DFT results

When Ba2P6O17 (space group P2_1, monoclinic) is calculated with r2SCAN, the E above hull is 0.0 meV per atom, the cohesive energy is 5.48 eV atom⁻¹ and the density is 3.41 g cm⁻³.
We ran r2SCAN+rVV10 on Rb3Ac2USe6 (space group C2/m, monoclinic) and found that its E above hull is 7 meV per atom, its cohesive energy is 4.63 eV atom⁻¹, its density is 5.66 g cm⁻³ and its heat of formation with spin-orbit effects included is -1.913 eV atom⁻¹.
We ran r2SCAN on Na2Pb(CO3)2 (space group R-3) and found that its E above hull is 27 meV per atom, its cohesive energy is 5.06 eV atom⁻¹, its density is 4.34 g cm⁻³ and its heat of formation with spin-orbit effects included is -1.644 eV atom⁻¹.
We ran r2SCAN on Ca3EuCl4F4 (space group P4mm, tetragonal) and found that its E above hull is 6 meV per atom, its cohesive energy is 4.94 eV atom⁻¹ and its density is 3.83 g cm⁻³.
When Rb2PuF7 (space group C2/c) is calculated with r2SCAN, the E above hull is 5 meV per atom, the cohesive energy is 4.43 eV atom⁻¹, the density is 5.61 g cm⁻³ and the heat of formation with spin-orbit effects included is -3.376 eV atom⁻¹.
We ran r2SCAN on CuAuGa2S4 (space group I-4, tetragonal) and found that its E above hull is 60 meV per atom, its cohesive energy is 3.67 eV atom⁻¹, its density is 5.53 g cm⁻³ and its heat of formation with spin-orbit effects included is -0.569 eV atom⁻¹.
We ran r2SCAN+rVV10 on TeSeO (space group P2_1/m, monoclinic) and found that its E above hull is 82 meV per atom, its cohesive energy is 3.17 eV atom⁻¹, its density is 5.98 g cm⁻³ and its heat of formation with spin-orbit effects included is -0.472 eV atom⁻¹.
When CsNaCeS3 (space group P2_1/m, monoclinic) is calculated with r2SCAN+rVV10, the E above hull is 104 meV per atom, the cohesive energy is 4.29 eV atom⁻¹ and the density is 3.60 g cm⁻³.
When SrTcN3 (space group C2/c, monoclinic) is calculated with r2SCAN, the E above hull is 84 meV per atom, the cohesive energy is 5.02 eV atom⁻¹ and the density is 4.56 g cm⁻³.
We ran r2SCAN+rVV10 on Rb4Y3PaS8 (space group R-3m, rhombohedral) and found that its E above hull is 28 meV per atom, its cohesive energy is 5.04 eV atom⁻¹, its density is 4.20 g cm⁻³ and its heat of formation with spin-orbit effects included is -2.049 eV atom⁻¹.
When KUCl5 (space group C2/c) is calculated with r2SCAN+U, the E above hull is 28 meV per atom and the density is 3.07 g cm⁻³.
When AgBiOTe (space group P4/nmm, tetragonal) is calculated with r2SCAN, the E above hull is 13 meV per atom, the cohesive energy is 3.19 eV atom⁻¹, the density is 9.00 g cm⁻³ and the heat of formation with spin-orbit effects included is -0.515 eV atom⁻¹.
When Sm3Si2O8Cl (space group Pnma, orthorhombic) is calculated with r2SCAN (remark: 4f levels left out), the E above hull is 0.0 meV per atom and the density is 5.62 g cm⁻³.
When DyOI (space group P4/nmm, tetragonal) is calculated with r2SCAN+rVV10 (remark: 4f levels left out), the E above hull is 0.0 meV per atom, the density is 7.23 g cm⁻³ and the heat of formation with spin-orbit effects included is -3.066 eV atom⁻¹.
We ran r2SCAN on Na3AuO (space group Pm-3m, cubic) and found that its E above hull is 37 meV per atom, its cohesive energy is 2.82 eV atom⁻¹, its density is 5.00 g cm⁻³ and its heat of formation with spin-orbit effects included is -0.892 eV atom⁻¹.
We ran r2SCAN on Ag2Cu3F8 (space group C2/m, monoclinic) and found that its E above hull is 66 meV per atom, its cohesive energy is 3.45 eV atom⁻¹ and its density is 5.21 g cm⁻³.